| crystal | symmetry | theory | result |
|---|---|---|---|
| AgBa4Zn3 | Pmm2 | r2SCAN | Ba 5p orbital occupancy per atom 6.0; occupied Ba 5p band center relative to the Fermi level -14.36 eV; Ag 4d orbital occupancy per atom 9.9; occupied Ag 4d band center relative to the Fermi level -4.94 eV; Zn 3d orbital occupancy per atom 10; occupied Zn 3d band center relative to the Fermi level -7.22 eV |
| Tl2AgCuCl6 | I4/mmm | r2SCAN+U+rVV10 | Tl 6s orbital occupancy per atom 2.0; occupied Tl 6s band center relative to the Fermi level -3.41 eV; Tl 6p orbital occupancy per atom 0.7; Ag 4d orbital occupancy per atom 9.5; occupied Ag 4d band center relative to the Fermi level -3.61 eV; Cu 3d orbital occupancy per atom 9.4 |
| La2Ni2GaAl | Pm | r2SCAN | La 5d orbital occupancy per atom 2.4; occupied La 5d band center relative to the Fermi level -2.25 eV; La 4f orbital occupancy per atom 0.2; occupied La 4f band center relative to the Fermi level -1.41 eV; Ni 3d orbital occupancy per atom 8.9; occupied Ni 3d band center relative to the Fermi level -1.85 eV |
| Ba3Ir2MgO9 | P63/mmc | r2SCAN | Ba 5p orbital occupancy per atom 5.9; occupied Ba 5p band center relative to the Fermi level -11.72 eV; Ir 5d orbital occupancy per atom 6.4; occupied Ir 5d band center relative to the Fermi level -4.72 eV; O 2p orbital occupancy per atom 5.1; occupied O 2p band center relative to the Fermi level -3.58 eV |
| CaCo2RhSi2 | Imma | r2SCAN | Co 3d orbital occupancy per atom 8.1; occupied Co 3d band center relative to the Fermi level -1.51 eV; Rh 4d orbital occupancy per atom 8.6; occupied Rh 4d band center relative to the Fermi level -2.67 eV; Si 3p orbital occupancy per atom 3.0; occupied Si 3p band center relative to the Fermi level -3.90 eV |
| Ta4Nb5W2 | P-1 | r2SCAN | Ta 5d orbital occupancy per atom 4.0; occupied Ta 5d band center relative to the Fermi level -1.82 eV; Nb 4d orbital occupancy per atom 4.3; occupied Nb 4d band center relative to the Fermi level -1.74 eV; W 5d orbital occupancy per atom 4.9; occupied W 5d band center relative to the Fermi level -2.04 eV |
| K3NS2O6·H2O | P-1 | r2SCAN | S 3p orbital occupancy per atom 1.3; sulfur 3p band centre (filled states only, valence band top at zero) -6.61 eV; O 2p orbital occupancy per atom 5.0; oxygen 2p band centre (filled states only, valence band top at zero) -3.15 eV |
| Ba3Ga3Ir2 | Cmcm | r2SCAN | Ga 4p orbital occupancy per atom 2.4; occupied Ga 4p band center relative to the Fermi level -2.46 eV |
| Au2La3Si4Zn2 | Immm | r2SCAN | La 5d orbital occupancy per atom 2.2; occupied La 5d band center relative to the Fermi level -2.76 eV; La 4f orbital occupancy per atom 0.2; occupied La 4f band center relative to the Fermi level -2.10 eV; Au 5d orbital occupancy per atom 9.5; occupied Au 5d band center relative to the Fermi level -5.63 eV |
| InPd3Pt3 | P63/m | r2SCAN | Pd 4d orbital occupancy per atom 9.3; occupied Pd 4d band center relative to the Fermi level -2.54 eV; Pt 5d orbital occupancy per atom 9.0; occupied Pt 5d band center relative to the Fermi level -2.86 eV; In 5s orbital occupancy per atom 1.1; occupied In 5s band center relative to the Fermi level -6.82 eV |
| Ga3Ir4La2Ti | P-4m2 | r2SCAN | Ir 5d orbital occupancy per atom 8.0; occupied Ir 5d band center relative to the Fermi level -2.75 eV; Ga 4s orbital occupancy per atom 1.2; occupied Ga 4s band center relative to the Fermi level -7.19 eV; Ga 4p orbital occupancy per atom 2.2; occupied Ga 4p band center relative to the Fermi level -3.28 eV |
| C15H14BrNO | C2 | r2SCAN+rVV10 | C 2p orbital occupancy per atom 2.8; carbon 2p band centre (filled states only, valence band top at zero) -4.79 eV; H 1s orbital occupancy per atom 0.7; hydrogen 1s band centre (filled states only, valence band top at zero) -5.67 eV; O 2p orbital occupancy per atom 4.7; oxygen 2p band centre (filled states only, valence band top at zero) -4.63 eV |
| C16H11NO3 | P-1 | r2SCAN+rVV10 | N 2p orbital occupancy per atom 3.6; nitrogen 2p band centre (filled states only, valence band top at zero) -5.93 eV |
| AsCCr2 | R-3m | r2SCAN | As 4p orbital occupancy per atom 3.6; occupied As 4p band center relative to the Fermi level -3.71 eV |
| C8H8ClNO6 | P-1 | r2SCAN+rVV10 | N 2p orbital occupancy per atom 3.5; nitrogen 2p band centre (filled states only, valence band top at zero) -6.43 eV; Cl 3p orbital occupancy per atom 1.4; chlorine 3p band centre (filled states only, valence band top at zero) -7.40 eV |
| NaGdS2 | R-3m | r2SCAN | Gd 5d orbital occupancy per atom 1.8; Gd 4f orbital occupancy per atom 7.1; gadolinium 4f band centre (filled states only, valence band top at zero) -3.75 eV; S 3p orbital occupancy per atom 4.9; sulfur 3p band centre (filled states only, valence band top at zero) -1.42 eV |
| AsBaRhSr | Amm2 | r2SCAN+rVV10 | Ba 5p orbital occupancy per atom 5.9; occupied Ba 5p band center relative to the Fermi level -13.94 eV; Rh 4d orbital occupancy per atom 8.9; occupied Rh 4d band center relative to the Fermi level -1.95 eV; As 4s orbital occupancy per atom 1.7; occupied As 4s band center relative to the Fermi level -10.82 eV |
| Ni9Sn2Ti | P4/mmm | r2SCAN | Sn 5p orbital occupancy per atom 3.0; occupied Sn 5p band center relative to the Fermi level -4.61 eV |
| CaCo4Cu3O12 | Im-3 | r2SCAN+U | Cu 3d orbital occupancy per atom 9.0; occupied Cu 3d band center relative to the Fermi level -2.96 eV; Co 3d orbital occupancy per atom 7.1; occupied Co 3d band center relative to the Fermi level -2.84 eV; O 2p orbital occupancy per atom 5.0; occupied O 2p band center relative to the Fermi level -3.49 eV |
| Ge5La3Rh6 | Pmmn | r2SCAN | Ge 4s orbital occupancy per atom 1.4; occupied Ge 4s band center relative to the Fermi level -9.13 eV; Ge 4p orbital occupancy per atom 2.7; occupied Ge 4p band center relative to the Fermi level -3.36 eV |
| Al8CeCu4 | I4/mmm | r2SCAN | Ce 5d orbital occupancy per atom 2.9; occupied Ce 5d band center relative to the Fermi level -2.91 eV; Ce 4f orbital occupancy per atom 1.1; occupied Ce 4f band center relative to the Fermi level -0.35 eV; Cu 3d orbital occupancy per atom 9.7; occupied Cu 3d band center relative to the Fermi level -4.25 eV |
| GdP2Se6Tl | P21 | r2SCAN+rVV10 | Tl 6s orbital occupancy per atom 2.0; thallium 6s band centre (filled states only, valence band top at zero) -4.04 eV; Tl 6p orbital occupancy per atom 1.0; Gd 5d orbital occupancy per atom 1.8; Gd 4f orbital occupancy per atom 7.1; gadolinium 4f band centre (filled states only, valence band top at zero) -5.28 eV |
| LaBi3Ni4O12 | P1 | r2SCAN+U | La 5d orbital occupancy per atom 1.2; lanthanum 5d band centre (filled states only, valence band top at zero) -3.44 eV; La 4f orbital occupancy per atom 0.2; lanthanum 4f band centre (filled states only, valence band top at zero) -2.27 eV; Bi 6s orbital occupancy per atom 1.4; bismuth 6s band centre (filled states only, valence band top at zero) -9.06 eV |
| C3Hf4In3Zr2 | C2/c | r2SCAN | Hf 5d orbital occupancy per atom 2.9; occupied Hf 5d band center relative to the Fermi level -2.69 eV; Zr 4d orbital occupancy per atom 2.9; occupied Zr 4d band center relative to the Fermi level -2.50 eV; In 5s orbital occupancy per atom 1.2; occupied In 5s band center relative to the Fermi level -5.35 eV |